Computed values

We ran r²SCAN+rVV10 on Hf2ZrTe2S4 (space group P-3m1) and found that its net magnetic moment is 0.00 μB per formula unit. We ran hybrid DFT (HSE06) on Cl6KNiRh (space group No. 149) (remark: another spin order may be lower) and found that its net magnetic moment is 2.00 μB per formula unit.